Simulation summary

Formula, Space group, Theory, Result
rhombohedral Ag4AsF, R-3m, DFT (PBEsol), "volume of the unit cell (hexagonal axes, 18 atoms) 299.0 Å³"
Au2O3, Fdd2, DFT (r2SCAN), volume of the unit cell 530.0 Å³; number of formula units Z 8
tetragonal CuPtW, I4mm, hybrid DFT (HSE06), volume of the unit cell 84.58 Å³; number of formula units Z 2; volume per atom 14.10 Å³
CuAl3PN5, C2221, r2SCAN+rVV10, volume of the unit cell 399.6 Å³; number of formula units Z 4
orthorhombic Ga9Zn2MnCa2, C222, DFT (PBE), volume of the unit cell (Z = 2) 527.8 Å³; volume per atom 18.85 Å³
monoclinic Ac2CaB10O19, C2, DFT (r2SCAN), volume of the unit cell 685.4 Å³; number of atoms in the cell 64; volume per atom 10.71 Å³
hexagonal Pt3V, P6_3/mmc, DFT (PBEsol), volume of the unit cell (8 atoms) 115.3 Å³
L21 SnNi2Nb, -, DFT (PBEsol), volume of the unit cell 229.1 Å³; number of formula units Z 4
La2YAu2, P4/mbm, DFT (r2SCAN), volume of the unit cell 282.2 Å³; number of formula units Z 2
Ru6Al5Sn, Cmmm, DFT (r2SCAN), volume of the unit cell (24 atoms) 331.6 Å³
orthorhombic Ag3Cu3Pt2, Fmmm, hybrid DFT (HSE06), volume of the unit cell 476.6 Å³; number of atoms in the cell 32
LaCu2P2, I4/mmm, DFT (PBEsol), volume of the unit cell 163.5 Å³; number of atoms in the cell 10